{"compound": "bismuth copper sulfide (Bi3CuS5)", "space_group": "#12", "system": "holes", "method": "HSE06 with spin–orbit coupling", "Seebeck coefficient α for a doping density of 1e+18/cm³ at 900 K [μV/K]": -25, "Seebeck coefficient α for a doping density of 1e+19/cm³ at 900 K [μV/K]": 121, "Seebeck coefficient α for a doping density of 1e+20/cm³ at 900 K [μV/K]": 236, "Seebeck coefficient α for a doping density of 1e+21/cm³ at 900 K [μV/K]": 108}
{"compound": "barium niobium oxide (BaNb4O6)", "space_group": "#123", "system": "dilute Te solute", "method": "r2SCAN meta-GGA", "remark": "it replaces O", "ΔH_sol at saturation [eV]": 5.65, "relaxation volume ΔV_rel [Å³ per solute atom]": 24.7}
{"compound": "ordered Ba0.25Sr0.75Cl2", "space_group": "#139", "method": "r2SCAN+rVV10", "electron effective mass in the ab plane [m_e]": 0.74, "effective mass of electrons along the crystallographic c axis [m_e]": 0.72}
{"compound": "Sm2O2(CN2)", "space_group": "#164", "system": "Tb(Sm) center, under the most favorable growth conditions for the defect", "method": "r2SCAN with HSE06 band edges", "defect formation energy at mid-gap [eV]": 0.01}
{"compound": "Ca-In-Bi compound Ca2InBi4", "space_group": "#139", "method": "r2SCAN+rVV10", "real dielectric function ε1(633 nm)": -11, "imaginary relative permittivity (2nk) at 633 nm": 9.7}
{"compound": "K2Al2Sb2O7", "space_group": "#164", "method": "r2SCAN shifted to the HSE06 gap", "long-wavelength index of refraction": 1.76, "electronic part of the relative permittivity (εel)": 3.10, "n(589 nm)": 1.80, "optical anisotropy Δn in the long-wavelength limit": 0.060, "birefringence (λ = 589 nm)": 0.074, "Abbe number Vd": 25}
{"compound": "Yb-Pd-Au compound YbPdAu4", "space_group": "#216", "method": "HSE06 hybrid DFT", "formation energy per atom [eV per atom]": -0.4}
{"compound": "K2Be3SiAs4", "space_group": "C222", "method": "r2SCAN meta-GGA", "shortest Be–As bond length [Å]": 2.34, "shortest Si–As bond length [Å]": 2.36, "shortest K–As bond length [Å]": 3.44}
{"compound": "barium calcium phosphide (BaCa2P2)", "space_group": "#164", "system": "uniaxial strain ε = +3% along [11-20]", "method": "HSE06 hybrid DFT", "computed smallest direct gap [eV]": 2.295, "elastic strain energy [meV/atom]": 4.580, "applied uniaxial stress (σ > 0 for tension) [GPa]": 1.631}
{"compound": "Mn-Al compound MnAl3", "space_group": "#139", "method": "r2SCAN meta-GGA", "Mn 3d partial density of states at the Fermi level per eV per Mn atom": 0.68, "Al 3p partial density of states at the Fermi level per eV per Al atom": 0.17}
{"compound": "zirconium palladium germanide (Zr6PdGe2)", "space_group": "#189", "method": "r2SCAN meta-GGA", "electric field gradient Vzz at Pd [×10²¹ V/m²]": 18.0, "ηQ(Pd)": 0.00, "Pd NQCC (absolute value) [MHz]": 287, "highest ν_NQR(Pd) [MHz]": 86.1, "electric field gradient Vzz at Ge [×10²¹ V/m²]": 4.89, "ηQ(Ge)": 0.00}
{"compound": "a-GeTe (atomic ratio Ge:Te = 23:77)", "method": "r2SCAN+D3", "remark": "a learned potential made the glass", "ΔEf [eV per atom]": 0.072}
{"compound": "rubidium zinc arsenide (Rb2Zn5As4)", "space_group": "#63", "method": "r2SCAN with spin–orbit coupling", "valence-band spin-splitting energy [meV]": 0.00, "valence-band spin-splitting strength αv [eV Å]": 0.00, "spin-splitting energy ΔE (CB) [meV]": 0.00, "spin-splitting strength α in the conduction band [eV Å]": 0.00}
{"compound": "akimotoite (MgSiO3)", "space_group": "R-3", "system": "-3% uniaxial strain along [1-100]", "method": "AK13", "effective mass of electrons [m_e]": 0.48}
{"compound": "CoRu4Ir", "space_group": "Amm2", "method": "r2SCAN meta-GGA", "magnetization M [Bohr magnetons per atom]": 0.0}
{"compound": "F-43m SiC(100) on I4/mmm Sr2ZnN2(001)", "method": "r2SCAN+rVV10", "shortest distance across the interface [Å]": 2.57}
{"compound": "cobalt chromate", "space_group": "#63", "method": "r2SCAN+U", "average Co vibrational frequency ωav [cm⁻¹]": 198, "average Cr vibrational frequency ωav [cm⁻¹]": 447, "average O vibrational frequency ωav [cm⁻¹]": 450}
{"compound": "C8H20N2O2S", "space_group": "#15", "method": "r2SCAN+rVV10", "formation energy per atom [eV per atom]": -0.3}
{"compound": "Ir6Zn5Ge", "space_group": "Cmmm", "method": "r2SCAN meta-GGA", "ρ × λ (worst axis) [×10⁻¹⁶ Ω m²]": 10.5}
{"compound": "Ti-Ag-Zn compound Ti8AgZn3", "space_group": "#123", "method": "r2SCAN meta-GGA", "mean atomic volume [Å^3/atom]": 16}
{"compound": "Ca-Rh-Bi compound CaRh4Bi12", "space_group": "#204", "method": "r2SCAN+rVV10", "second-order elastic constant C11 [GPa]": 153, "second-order elastic constant C12 [GPa]": 45.5, "second-order elastic constant C44 [GPa]": 26.6}
{"compound": "magnesium tantalum boride (MgTaB4)", "space_group": "#71", "method": "r2SCAN meta-GGA", "computed VBM–CBM gap [eV]": 0.0}
{"compound": "Sr3(BO3)As", "space_group": "#194", "method": "r2SCAN meta-GGA", "rms displacement of Sr along c at 298 K [Å]": 0.093, "square root of the mean-square displacement (MSD) of Sr along an axis normal to c at 298 K [Å]": 0.089, "rms displacement of B along c at 298 K [Å]": 0.093, "square root of the mean-square displacement (MSD) of B along an axis normal to c at 298 K [Å]": 0.070, "rms displacement of As along c at 298 K [Å]": 0.088, "square root of the mean-square displacement (MSD) of As along an axis normal to c at 298 K [Å]": 0.098}
{"compound": "MgCd4S3Se2", "space_group": "#8", "system": "Hg(Cd) center (site 4 of 4), 1 out of 16", "method": "r2SCAN+rVV10", "substitution energy [eV]": 1.1}